Computed values

A V_B center in BBa₂BrO₃ in P-3m1, no. 164 (in the growth limit that most favours this defect) was studied in r2SCAN with HSE06 band edges, where its formation energy for EF in the middle of the band gap equals 2.86 eV. Within r2SCAN+rVV10, C₆H₁₂ClCuNO₅ in Cc, no. 9 is found to have a bulk modulus of 26 GPa. Within DFT (r2SCAN), the wurtzite-stannite CdCu₂Se₄Si(120) surface is found to have a surface energy of 0.2 J m⁻². Within DFT (r2SCAN), a film of Tm on Ga₂AsSb (001) is found to have an interfacial energy σ of -3.43 J m⁻². the intermetallic Ba₂PtNi(11-20) surface in R3m, no. 160 (slab thickness = 4.3 Å) was studied in DFT (LDA) (remark: doubtful: the smearing may have much effect on the result), where its net spin moment equals 0.0 Bohr magnetons per atom. Within hybrid DFT (HSE06), HfO₈SiTi₂ in Cmm2, no. 35 (at 3 GPa) is found to have a lattice parameter a of 6.363 Å, a unit cell dimension b of 6.427 Å, a lattice parameter c of 5.908 Å, a ρ_calc of 5.915 g/cc, an average nearest-neighbor distance of 1.860 Å and a shortest Ti–X distance (X in the first shell) of 1.912 Å. intermetallic Ti₄WRu₃ in P4/mmm, no. 123 was studied in PET-MAD-S 1.6 (machine-learned potential), where its single-crystal elastic constant C44 equals 66.33 GPa, its Poisson's ratio (Voigt–Reuss–Hill average) equals 0.286, its longitudinal sound speed in the polycrystalline material equals 5.462 km s⁻¹, its vt (polycrystal) equals 2.993 km s⁻¹ and its elastic Debye temperature θD equals 403.8 K. Within DFT (r2SCAN), the (10-10) surface of UPd2Al3 in P6/mmm is found to have a surface energy of 1.5 J m⁻². the scandium gallium aluminum nitride Sc₃GaAlN₅ in R3m, no. 160 (+3% [0001] uniaxial strain) was studied in DFT (r2SCAN), where its ⟨ε⊥⟩ equals -0.687 %. Within DFT-PBEsol, the cesium gold carbide CsAuC₂ in P4₂/mmc, no. 131 is found to have a frequency of the lowest Γ-point optical mode (negative values denote imaginary frequencies) of 18.11 cm⁻¹. Within r2SCAN+U, Co2GeO3 in P-1 (at 600 K) is found to have a lattice contribution to the thermal conductivity of 2.4 W m⁻¹ K⁻¹, a kL (no isotope scattering) of 2.4 W m⁻¹ K⁻¹, a lattice contribution to the thermal conductivity with 100 nm grains of 1.9 W m⁻¹ K⁻¹, a phonon thermal diffusivity of 0.75 mm²/s, a CV/V of 3.14 MJ/(m³ K) and a heat-capacity-weighted relative anharmonic linewidth (% of phonon frequency) of 6.6. bixbyite La₂O₃ was studied in an optimally tuned hybrid (PBE-based, with a spin-orbit correction), where its calculated Eg^dir − Eg (optimally tuned hybrid) equals 0.12 eV.